Computed values

Calculations on Sn2Si3O10 [C2] with DFT-PBE (remark: doubtful: it relaxed to a cell whose proportions differ from the given one's by over 8%) yield a unit-cell volume of 796.6 Å³ and a number of atoms in the cell of 30.

Calculations on Al2 Fe1 Mn1 [Fm-3m, #225] with HSE12s yield a unit cell volume of 234.6 Å³ and a number of formula units Z of 4.

With DFT (r2SCAN), we obtain for Cr1 O6 W1 Y1 [P312, #149] a conventional cell volume (Z = 1) of 109.3 Å³.

With r2SCAN+rVV10, we obtain for Ba1 Cl6 Ra2 [P-62m, #189] a unit cell volume of 271.3 Å³ and a number of atoms in the cell of 9.

With DFT-PBEsol, we obtain for Ge1 In2 O7 Si1 [Cm, #8] a cell volume of 274.4 Å³ and a number of atoms in the cell of 22.

With PET-MAD-S 1.6 (machine-learned potential), we obtain for C1 Hf3 N2 [P6₃22, #182] a cell volume of 142.3 Å³ and a number of atoms in the cell of 12.

With DFT (r2SCAN), we obtain for Cu3 Ga1 O6 [R-3m, #166] a unit cell volume (hexagonal axes, 30 atoms) of 389.1 Å³.

With DFT (r2SCAN), we obtain for Al1 Si3 Ti2 [Amm2, #38] a conventional cell volume of 174.4 Å³ and a number of atoms in the cell of 12.

Calculations on HfSiC2 [Pmn21] with BEEF-vdW yield a cell volume (8 atoms) of 91.97 Å³ and a volume per atom of 11.50 Å³.

With DFT-PBEsol, we obtain for Fe2 O5 Sr3 [Immm, #71] (remark: doubtful) a unit cell volume of 268.4 Å³, a number of atoms in the cell of 20 and a volume per atom of 13.42 Å³.

With DFT (r2SCAN), we obtain for Ga1 Mn1 Rh2 Ru1 Si1 [P3m1, #156] a conventional cell volume (Z = 1) of 79.26 Å³.

With vdW-DF2, we obtain for Al2 Li3 [R-3m, #166] a volume of the conventional unit cell (hexagonal axes, 15 atoms) of 245.6 Å³.

With r2SCAN+U, we obtain for 8H-Ba₂CrTaO₆ a volume of the conventional unit cell of 539.6 Å³ and a number of formula units Z of 4.

With PET-OMat-S (machine-learned potential), we obtain for C3 N3 Nb2 Zr4 [P-3m1, #164] a volume of the unit cell (12 atoms) of 145.3 Å³ and a volume per atom of 12.11 Å³.

With r2SCAN+rVV10, we obtain for Al1 Ba3 N3 [P2₁/c, #14] a unit cell volume (Z = 4) of 541.5 Å³.

With N12, we obtain for Al5 Ir4 Pt1 [P4/mmm, #123] a cell volume V (10 atoms) of 135.5 Å³ and a volume per atom of 13.55 Å³.

With DFT (r2SCAN), we obtain for Ir3TeSe5 [Cm] a cell volume (Z = 2) of 368.3 Å³ and a volume per atom of 20.46 Å³.

Calculations on trigonal Te [P3221] with DFT (LDA) yield a cell volume V of 94.37 Å³ and a number of atoms in the cell of 3.

Calculations on Si7 Ta6 W1 [C2/m, #12] with DFT (LDA) yield a cell volume (28 atoms) of 431.4 Å³.

Calculations on Ba1 O6 Pb2 Ru1 [R-3, #148] with DFT-PBEsol yield a unit cell volume (hexagonal axes) of 467.2 Å³ and a number of atoms in the cell of 30.

Calculations on TiS3 [P21/m] with optB88-vdW yield a conventional cell volume of 150.7 Å³ and a number of atoms in the cell of 8.

With r2SCAN+rVV10, we obtain for Hf1 N2 O7 [C2/c, #15] a unit cell volume of 539.6 Å³ and a number of atoms in the cell of 40.

With PET-OMat-S (machine-learned potential), we obtain for half-Heusler TiPtGe [F-43m] a unit-cell volume (12 atoms) of 214.8 Å³.

With DFT-PBE, we obtain for BaSr2Ca15 [C2/m] a unit cell volume of 1602 Å³, a number of formula units Z of 2 and a volume per atom of 44.49 Å³.